First-principles data

| Compound | Symmetry | System | Method | Remark | Result |
|---|---|---|---|---|---|
| ZnCoP2O7 | C2 | - | r2SCAN+U | - | ΔE_hull 12 meV per atom; mass per unit volume 4.17 g/cm³ |
| amorphous Si29Ga8Te63 | - | - | r2SCAN+rVV10 | a learned potential made the glass; this method failed its lab check; its conductivities tend to be low | AF thermal conductivity at 300 K 0.120 W/m-K; thermal diffusivity κ/(ρc) at 300 K 0.110 mm²/s |
| H3BOF4 | P-1 | at 3 GPa | r2SCAN+D3(BJ) | without LO-TO splitting | top zone-centre optical mode 3296 cm⁻¹ |
| Zr3Cu4Si2 | P-62m | - | r2SCAN | - | Δa/a_0 in percent at a ΔV/V_0 of 1% 0.36; percent expansion of the c axis for 1% volume expansion 0.28 |
| Cu4Au | Immm | - | r2SCAN | - | DOS at the Fermi level (SOC included) 0.28 per eV per atom |
| NbNiGe | F-43m | - | PBEsol | - | c44 76.08 GPa; intraband plasma frequency ω_p (isotropic average) 4.208 eV; product of resistivity and electron mean free path, averaged over directions 9.360 10⁻¹⁶ Ω m²; VRH Poisson's ratio 0.323; polycrystalline P-wave velocity 5.850 km s⁻¹; transverse sound velocity v_t of the polycrystalline aggregate 2.991 km s⁻¹ |
| Ni3Pd5Te | C2/m | - | r2SCAN | the magnetic order is undecided | net magnetization 0.30 μB per atom |
| ordered Cs0.5K0.5ClO4 | R-3m | positive charge carriers (holes) | r2SCAN + spin-orbit coupling | The holes are so heavy that they may hop rather than move in bands, which the calculation assumes | thermoelectric power at 300 K and a carrier density of 1e+18 cm⁻³ 842 μV K⁻¹; thermoelectric power at 300 K and a carrier density of 1e+19 cm⁻³ 644 μV K⁻¹; thermoelectric power at 300 K and a carrier density of 1e+20 cm⁻³ 445 μV K⁻¹; thermoelectric power at 300 K and a carrier density of 1e+21 cm⁻³ 249 μV K⁻¹ |
| ZrS2IBr | P-1 | - | r2SCAN+rVV10 shifted to the HSE06 gap | - | refractive index extrapolated to infinite wavelength 2.37; electronic part of the relative permittivity (ε_el) 5.60; RI at 589 nm 2.57; Δn(λ → ∞) 0.130; Δn(589 nm) 0.174; direct absorption onset at α = 1 μm⁻¹ 2.30 eV |
| Co10SnB3 | Fm-3m | - | r2SCAN | - | ⟨V_Bader⟩(Co) 10.6 Å^3; ⟨V_Bader⟩(Sn) 14.8 Å^3; ⟨V_Bader⟩(B) 7.5 Å^3 |
| fcc Pd (111)/rhombohedral MgTiO3 (0001) interface | - | - | r2SCAN+rVV10 | - | shortest distance across the interface 2.41 Å; interface dipole 1.10 eV |
| Ta5MoCo4 | P4/mmm | - | r2SCAN | - | average volume per atom 14.6 Å³/atom |